Simulation summary

r2SCAN+rVV10 gives K2CeAcTe4 in P2/m a DOS effective mass m$_d$* of the conduction band of 16 m_0, a 300 K effective density of conduction-band states N$_C$ of 1.7e+21 cm^-3, a splitting between the lowest CB and the next like-spin CB of 0.00 eV, a DOS effective mass m*$_{DOS}$ (holes) of 24 m_0, a 300 K effective density of valence-band states N$_V$ of 3e+21 cm^-3 and a splitting between the top valence band and the next same-spin band of 0.77 eV.
r2SCAN+rVV10 gives 3R-MoTe$_2$ in R3m, #160 (600 K) a phonon thermal conductivity in the a direction inside one 100 nm grain of 8.0 W/(m K), a κ$_L$ along b in a single 100 nm grain of 8.0 W/(m K) and a c-axis κ$_{ph}$ within one 100 nm crystallite of 0.53 W/(m K).
r2SCAN meta-GGA gives TaW$_5$Mo$_6$ in Immm, #71 a bulk modulus K of 288 GPa.
r2SCAN+rVV10 predicts that Sr$_{10}$Bi$_3$Sb$_3$ in P$\bar{6}$2m, #189 has a volume of 37.0 A^3/atom.
r2SCAN meta-GGA gives CsRbK$_2$V$_2$O$_7$ in C2/m, #12 an energy above the convex hull of 37 meV/atom, a cohesive energy per atom of 4.93 eV atom⁻¹ and a ρ of 3.36 g/cm3.
r2SCAN meta-GGA predicts that the (0001) surface plane of Ti$_5$Ga$_3$ in P6$_3$/mcm, #193 (terminated by half a layer of Ti, with Ti$_3$Ga$_3$ beneath) has an average surface stress (f$_{xx}$ + f$_{yy}$)/2 (positive in tension) of 0.8 N/m.
r2SCAN meta-GGA predicts that In$_3$C in R$\bar{3}$m, #166 has a net spin moment of 0.00 μB per atom.
HSE06 hybrid DFT predicts that K$_3$MnBr$_5$ in I4/mcm, #140 has a calculated band gap E$_g$ of 4.73 eV.